Calculated properties

Formula & Space group & System & Theory & Result \\
\hline
monoclinic Na$_{2}$CaOsCl$_{8}$ & P2/m & - & DFT-HSE06 & calculated least direct gap 1.88 eV \\
cesium magnesium lead telluride Cs2MgPbTe4 & I-42m & - & DFT-r2SCAN & lowest optical phonon at the zone centre (negative if imaginary) 39.89 cm⁻¹ \\
cubic CaSrSi & F$\bar{4}$3m & - & TASK & electron effective mass 0.54 m_e \\
orthorhombic BaGa$_{4}$Te$_{7}$ & Pmn2$_{1}$ & - & r²SCAN+rVV10 & nearest neighbours (Ga–Te) 2.58 Å; nearest neighbours (Ba–Te) 3.70 Å \\
DyCo5P3 & Pnma & - & DFT-r2SCAN & net moment without 4f moments 0.00 μB per formula unit \\
TlLuS2 & R-3m & - & HSE06 + SOC & undoped carriers of each sign (900 K) 3.5e+15 per cm³ \\
theta-Al$_{2}$O$_{3}$ & - & Mg–F complex (Mg$_{Al}$–F$_{O}$) & DFT-HSE06 & binding energy (positive if they attract) (Fermi level at the valence band's top) 0.37 eV; binding energy (positive if they attract) (Fermi level at mid-gap) 0.97 eV; binding energy (positive if they attract) (Fermi level at the conduction band's bottom) 0.28 eV; binding energy (positive if they attract) (between neutral defects) 6.73 eV \\
yttrium copper tungsten oxide YCuW2O8 & P-1 & - & DFT-r2SCAN & shear modulus 49.4 GPa; Young's modulus 127 GPa; Poisson ratio 0.28; density 6.97 g/cm³; hydrostatic bulk modulus 85.1 GPa; universal anisotropy index 1.4 \\
orthorhombic CsUTiSe$_{5}$ & Pmma & - & r²SCAN+rVV10 & magnetisation 0.11 T; spin polarisation at Fermi level 60 % \\
monoclinic Nb$_{3}$S$_{5}$Te & Cm & - & rVV10 & mean distance from the Nb site to its 6 nearest neighbours 2.561 Å \\
monoclinic Ca$_{2}$FeRhO$_{6}$ & P2$_{1}$/c & - & DFT-HSE06 & sizes of the largest moments within atomic spheres (Fe) 3.93 μB; sizes of the largest moments within atomic spheres (Rh) 0.97 μB; sizes of the largest moments within atomic spheres (O) 0.26 μB \\
monoclinic Zr$_{2}$InC & Cm & - & DFT-PBEsol & volume 17.9 Å³/atom \\